Computed values

## monoclinic AgSbSe₃ (No. 12)
r²SCANh results
total magnetic moment per formula unit: 0.00 μB

## monoclinic IrZr₄Si₄ (No. 12)
r2SCAN results
total magnetic moment per formula unit: 0.00 μB

## antiperovskite SnBa₃O (No. 221)
r²SCAN+rVV10 results
total magnetic moment per formula unit: 0.00 μB

## rhombohedral MnY₃Li₄Se₈ (No. 166)
r2SCAN results
total magnetic moment per formula unit: 4.0 μB

## tetragonal Be₂Pt (No. 139)
PBEsol results
total magnetic moment per formula unit: 0.00 μB

## trigonal NiTaTe₂ (No. 156)
r²SCAN+rVV10 results
total magnetic moment per formula unit: 0.63 μB

## monoclinic In₃AsSe₂S (No. 8)
r²SCAN+rVV10 results
total magnetic moment per formula unit: 0.00 μB

## trigonal Zr₂SbON₃ (No. 164)
r2SCAN results
total magnetic moment per formula unit: 0.00 μB

## CsGdS4 (P4/nbm)
r²SCAN+rVV10 results
total magnetic moment per formula unit: 0.00 μB

## monoclinic AgNaKF₆ (No. 5)
r2SCAN results
total magnetic moment per formula unit: 1.00 μB

## orthorhombic MnNaO₄ (No. 63)
PBE results
total magnetic moment per formula unit: 0.00 μB

## trigonal Cr₂CaSi₂O₈ (No. 165)
r2SCAN results
total magnetic moment per formula unit: 0.00 μB

## Ni4Be3Al (P4/mmm)
r²SCAN+rVV10 results
total magnetic moment per formula unit: 0.00 μB

## cubic VRbCs₂Cl₆ (No. 225)
r²SCAN+U+rVV10 results
total magnetic moment per formula unit: 2.0 μB

## monoclinic Au₂TaTi₂HfN₂ (No. 11)
r2SCAN results
total magnetic moment per formula unit: 0.00 μB

## triclinic Sn₃GeH₄P₄O₁₂ (No. 1)
r2SCAN results
total magnetic moment per formula unit: 0.00 μB

## orthorhombic Al₆CuRu₅ (No. 71)
r2SCAN results
total magnetic moment per formula unit: 0.00 μB

## triclinic SnBe₆Zn₆CuS₁₄ (No. 1)
r²SCANh results
total magnetic moment per formula unit: 0.00 μB

## KSiTe2 (P-421c)
r²SCAN+rVV10 results
total magnetic moment per formula unit: 0.00 μB

## stannite SnZnCu₂S₄
r²SCAN+rVV10 results
total magnetic moment per formula unit: 0.00 μB

## D88 V₅Si₃
r2SCAN results
remark: the magnetic order is undecided
total magnetic moment per formula unit: 1.93 μB

## LiMnMo2O8 (P1)
r²SCAN+U results
total magnetic moment per formula unit: 0.00 μB

## monoclinic Ta₃Ti₇C₈ (No. 6)
PBEsol results
total magnetic moment per formula unit: 0.00 μB

## orthorhombic AlGaNb₂Ti₄H₂ (No. 38)
PBEsol results
total magnetic moment per formula unit: 0.00 μB